Within DFT-r2SCAN, IrLa2Sr [#166] is found to have an energy above hull of 19 meV/atom, a cohesive energy of 4.69 eV/atom, a states at Fermi level of 0.79 per eV per atom, an unenhanced Sommerfeld coefficient of 7.48 mJ/(mol K²), a density of 5.70 g/cm³ and a formation energy with spin-orbit coupling of -0.472 eV/atom.